Simulation summary

diamond cubic Si (space group Fd-3m), Sb on Si's site / HSE (remark: shallow levels aren't counted) / only stable charge 1 e